First-principles data

1. PuNpK2N4 (P2/m): r2SCAN energy above the convex hull 0.0 meV/atom, cohesive energy 4.60 eV per atom, mass density 7.52 g/cm³
2. InSnAu2Co (P3m1), spins alternating (10-10) planes: r2SCAN magnetization M 0.0 μB per atom
3. ordered ZnSnSb0.5P1.5 (C2), at 600 K: r2SCAN+rVV10 frequency below which phonons contribute 50% of κ_L 45 cm-1, frequency below which phonons contribute 90% of κ_L 87 cm-1
4. Cd3As2O8 (P2_1/c), missing O atom (v_O), site 4e at 0.12 0.56 0.11: DD-RSH-CAM (remark: further charges may be stable) charge-state transition level (0/2+) referenced to the VBM 3.47 eV, charge-state transition level (0/2+) under the CBM 1.87 eV
5. BiSrBaSbO6 (R3), electron transport: HSE06 + spin-orbit coupling thermoelectric power at room temperature and a carrier density of 1e+18 cm⁻³ -490 uV/K, thermoelectric power at room temperature and a carrier density of 1e+19 cm⁻³ -294 uV/K, thermoelectric power at room temperature and a carrier density of 1e+20 cm⁻³ -122 uV/K, thermoelectric power at room temperature and a carrier density of 1e+21 cm⁻³ -48 uV/K
6. PdNiBeO4 (Imma): r2SCAN+U energy above the convex hull 101 meV/atom, mass density 6.07 g/cm³
7. CrSbTe3 (Pnma): r2SCAN+rVV10 number of electrons in occupied 3d states per Cr atom 4.8, barycentre of the filled part of the Cr 3d band referenced to the valence band edge E_v -2.09 eV, number of electrons in occupied 5s states per Sb atom 1.9, barycentre of the filled part of the Sb 5s band referenced to the valence band edge E_v -9.14 eV, number of electrons in occupied 5p states per Sb atom 2.8, number of electrons in occupied 5s states per Te atom 1.8
8. Pt2Si on Si(111), with segregated Te: r2SCAN with HSE06 band edges (remark: this method failed its lab check) electron Schottky barrier 0.30 eV, hole Schottky barrier 0.82 eV
9. TaN(10-10) (P-62m)/NaMgAs(001) (P4/nmm) stack, coincidence cell 2: r2SCAN+rVV10 with HSE06 band edges (remark: this method failed a lab check: a barrier's change between two metals on one substrate) electron Schottky barrier 0.133 eV, hole Schottky barrier 1.62 eV
10. Pt6Ni2B (Fm-3m): r2SCAN energy above the convex hull 97 meV/atom, cohesive energy 5.59 eV per atom, mass density 17.05 g/cm³, formation energy with SOC -0.065 eV per atom
11. W2ScYN6 (C2/c): r2SCAN number of electrons in occupied 4d states per Y atom 1.3, barycentre of the filled part of the Y 4d band referenced to the valence band edge E_v -2.61 eV, number of electrons in occupied 3d states per Sc atom 1.3, barycentre of the filled part of the Sc 3d band referenced to the valence band edge E_v -2.32 eV, number of electrons in occupied 5d states per W atom 3.5, barycentre of the filled part of the W 5d band referenced to the valence band edge E_v -3.73 eV
12. Ga3Ba2Ge (Pmm2): r2SCAN nearest-neighbour spacing d(Ga–Ga) 2.49 Å, distance between the nearest gallium and germanium atoms 2.54 Å, distance between the nearest barium and gallium atoms 3.57 Å, distance between the nearest barium and germanium atoms 3.58 Å